TiPd2Zn3 (space group P4mm, No. 99), lithium atom occupying a zinc lattice site (next to 5 Pd, 1 Ti and 8 Zn), 1 of 12 replaced | PBEsol | length of lattice vector a 3.159 angstrom | lattice parameter c 8.546 angstrom | average nearest-neighbor distance at the 14-coordinate dopant site 2.822 angstrom | volume change per atom -0.252 %